Q: What does r2SCAN give for Pb2As2O7 [C2/m]?
A: The electron effective mass is 0.50 m₀.

Q: What does r2SCAN+rVV10 give for ErTlS₂ [No. 166]?
A: The per-atom electron population of the occupied Tl(6s) states is 1.9, the DOS-weighted average of E − E_VBM over occupied Tl 6s states is -4.65 eV, the per-atom electron population of the occupied Tl(6p) states is 0.9, the per-atom electron population of the occupied Er(5d) states is 1.8, the per-atom electron population of the occupied S(3p) states is 4.7 and the DOS-weighted average of E − E_VBM over occupied S 3p states is -2.68 eV.

Q: What does HSE06 give for IrCoCa₃O₆ [No. 15]?
A: The electronic contribution to the dielectric constant is 4.58, the real part of the refractive index is 2.14, the optical birefringence is 0.311, the reflectivity below the band gap is 0.132 and the electronic polarizability is 17.2 Å³ per formula unit.

Task: estimate the r2SCAN+rVV10 result for BaKPSe₄ [No. 62].
Answer: electron effective mass 0.67 m₀

Task: estimate the r2SCAN+SOC result for InAuPd₃ [No. 15].
Answer: mean density of states in a window of roughly ±0.4 eV centred on E_F 0.385 states/eV per atom

Task: estimate the r2SCAN result for CeRb₂O₃ [No. 12].
Answer: root-mean-square displacement of Rb along one axis at 0 K 0.052 Å, root-mean-square displacement of Ce along one axis at 0 K 0.033 Å and root-mean-square displacement of O along one axis at 0 K 0.064 Å

Q: What does r2SCAN give for InRhRu₂Sc₄ [No. 166]?
A: The mean Sc Bader volume is 10.6 Å3, the mean Ru Bader volume is 25.6 Å3, the mean Rh Bader volume is 23.7 Å3 and the mean In Bader volume is 24.1 Å3.

Task: estimate the PET-OMAD-S (machine-learned potential) result for Hg5S4Te [I-4m2].
Answer: frequency of the lowest Γ-point optical mode (negative values denote imaginary frequencies) 14.28 1/cm

Task: estimate the r2SCAN result for La2ScVS6 [P21/c] (remark: without LO-TO splitting).
Answer: highest phonon wavenumber at q = 0 (without LO–TO splitting) 360 1/cm

Q: What does r2SCAN give for TiTa₂Hf₃N₆ [No. 156]?
A: The mean density of states in a window of roughly ±0.4 eV centred on E_F is 0.256 states/eV per atom.

Q: What does r2SCAN+rVV10 give for NbRb₂Br₆ [No. 139]?
A: The energy above the hull (EAH) is 0.0 meV per atom, the cohesion energy is 3.46 eV atom⁻¹ and the theoretical density is 4.26 g/cc.

Task: estimate the r2SCAN result for La4Ir2Ge [I-42d].
Answer: reflectance at 450 nm 53 %, reflectance at 550 nm 57 %, reflectance at 633 nm 53 % and reflectance at 650 nm 53 %

Q: What does HSE06 give for C₆H₃CsN₂O₆ [No. 2]?
A: The calculated bandgap is 2.31 eV.

Task: estimate the r2SCAN+U result for WAlO₄ [No. 12].
Answer: formation energy from the elements -2.67 eV atom⁻¹

Task: estimate the r2SCAN result for Hg₂RbO₂ [No. 2].
Answer: m_e* (DOS) 1.5 m₀, effective density of states in the conduction band at 300 K 4.8e+19 cm⁻³, energy separation to the next conduction band 1.18 eV, m_h 2.6 m₀, m_dh* 7.4 m₀ and N_v at 300 K 5e+20 cm⁻³

Q: What does r2SCAN+rVV10 give for SnBa₄As₄ [No. 137]?
A: The in-plane (ab) electron effective mass is 0.55 m₀ and the electron m* (∥ c) is 2.3 m₀.

Q: What does rVV10 give for NbCdBr4 [C2/m] (remark: doubtful: it relaxed to a cell whose proportions differ from the given one's by over 8%)?
A: The frequency of the lowest Γ-point optical mode (negative values denote imaginary frequencies) is 40.24 1/cm.

Task: estimate the r2SCAN with spin–orbit coupling result for TiLaO₂N [No. 24].
Answer: intrinsic electrical conductivity in the a direction divided by the relaxation time at 900 K 0.00093 ×10¹⁸ per Ω m s, b-axis electrical conductivity per relaxation time σ/τ of the undoped material at 900 K 0.0014 ×10¹⁸ per Ω m s and intrinsic c-axis conductivity normalised by the relaxation time τ at 900 K 0.00030 ×10¹⁸ per Ω m s

Task: estimate the r2SCAN result for GaZnSc [No. 187].
Answer: electric field gradient V_zz at Sc -2.25 ×10²¹ V/m², η_Q(Sc) 0.00, modulus of the scandium nuclear quadrupole coupling e²Qq/h 12.0 MHz, highest NQR transition frequency for Sc 2.57 MHz, electric field gradient V_zz at Zn 5.00 ×10²¹ V/m² and η_Q(Zn) 0.00

Task: estimate the MACE-MPA-0 (machine-learned potential) result for Zn₂Ag₂Au₃ [No. 12].
Answer: formation energy from the elements -0.12 eV atom⁻¹

Task: estimate the r2SCAN result for In₈IrSc₂ [No. 123].
Answer: imaginary part of the dielectric constant due to interband transitions at 0.5 eV 48, imaginary part of the dielectric constant due to interband transitions at 0.75 eV 38, imaginary part of the dielectric constant due to interband transitions at 1 eV 39, imaginary part of the dielectric constant due to interband transitions at 1.25 eV 36, imaginary part of the dielectric constant due to interband transitions at 1.5 eV 34 and imaginary part of the dielectric constant due to interband transitions at 2 eV 27

Q: What does r2SCAN give for PtSrTeO₆ [No. 149]?
A: The calculated lowest direct energy gap with spin–orbit effects is 2.62 eV.

Task: estimate the r2SCAN+rVV10 result for BS₂F₃ [No. 15].
Answer: average Bader charge of B 2.51 e, average Bader charge of S 0.02 e and average Bader charge of F -0.85 e

Q: What does rev-vdW-DF2 give for LaSI [No. 166]?
A: The frequency of the lowest Γ-point optical mode (negative values denote imaginary frequencies) is 46.30 1/cm, the directionally averaged lattice thermal conductivity κ_L at 300 K is 2.321 W m-1 K-1, the κ_L perpendicular to c at 300 K is 3.138 W m-1 K-1, the lattice thermal conductivity parallel to c (300 K) is 0.688 W m-1 K-1 and the isotropic average of the lattice thermal conductivity tensor at 300 K in the absence of isotopic disorder is 2.325 W m-1 K-1.